Calculated properties

formula & space group & system & theory & frequency below which heat is carried (50%) [cm-1] & frequency below which heat is carried (90%) [cm-1] \\
\hline
Mn$_{2}$GeSe$_{4}$ & I$\bar{4}$2m & at 300 K & r2SCAN+rVV10 & 33 & 79 \\
Ta2Co2AlSb & I-42d & at 600 K & DFT (r2SCAN) & 69 & 140 \\
palladium gold oxide (PdAu$_{2}$O$_{4}$) & P4/ncc & at 600 K & DFT (r2SCAN) & 67 & 153 \\
CdAlAsSe & R3m & at 300 K & r2SCAN+rVV10 & 54 & 116 \\
cobalt gallium aluminum oxide (CoGaAlO$_{4}$) & P4$_{1}$22 & at 600 K & r2SCAN+U & 75 & 131 \\
potassium palladium selenide (K$_{2}$PdSe$_{2}$) & Immm & at 300 K & r2SCAN+rVV10 & 49 & 111 \\
cotunnite-type calcium hydride & - & at 600 K & DFT (r2SCAN) & 117 & 219 \\
iron platinum oxide (FePt$_{2}$O$_{6}$) & P$\bar{3}$1m & at 600 K & DFT (r2SCAN) & 93 & 313 \\
Ir-Sn compound Ir$_{3}$Sn$_{7}$ & Im$\bar{3}$m & at 600 K & DFT (r2SCAN) & 45 & 109 \\
sodium iron oxide (Na$_{3}$FeO$_{3}$) & P2$_{1}$/c & at 300 K & r2SCAN+U & 61 & 184 \\
MgFeCrO4 & P4122 & at 300 K & r2SCAN+U & 89 & 173 \\
alpha-tellurium dioxide & P4$_{1}$2$_{1}$2 & at 300 K & DFT (r2SCAN) & 50 & 240 \\